SG4 predicts that AgCuAuSn (space group Pmmm, no. 47) has a volume of the conventional unit cell of 67.40 Å³, a number of formula units Z of 1 and a volume per atom of 16.85 Å³.

r²SCAN gives Sc3TaN4 (space group R-3m, no. 166) a unit cell volume (hexagonal axes, 24 atoms) of 265.7 Å³ and a volume per atom of 11.07 Å³.

Stillinger-Weber (force field) gives Zn3STeSe (space group Cc) a cell volume of 569.7 Å³ and a number of atoms in the cell of 24.

r²SCAN gives Os2GaB (space group Amm2, no. 38) a unit cell volume of 96.80 Å³, a number of atoms in the cell of 8 and a volume per atom of 12.10 Å³.